Simulation summary

| crystal | space group | method | remark | result |
|---|---|---|---|---|
| RhFe₂Ti₃ | P4/mmm | r2SCAN | - | magnetic moment 0.86 μB per formula unit |
| Cs2AlTe2I | I-4m2 | r2SCAN | - | net magnetic moment 0.00 μB per formula unit |
| AgCo₂Zr₂ | C2/m | HSE06 | doubtful: it relaxed to a cell whose proportions differ from the given one's by over 8%; another spin order may be lower | magnetic moment per formula unit 1.31 μB |
| FeNaF₃ | Cmcm | r2SCAN | - | net moment per formula unit 0.00 μB |